Calculated properties

formula & space group & functional & monolayer strain on release from the crystal [%] & stacking period per layer in the parent crystal [Å] & shortest distance between atoms in adjacent layers [Å] \\
\hline
BiHfSe & P3m1 & r²SCAN+rVV10 & 0.5 & 7.13 & 3.87 \\
rhombohedral Al1 Ca2 Cu1 & R3m & r²SCAN+rVV10 & 0.9 & 7.19 & 4.18 \\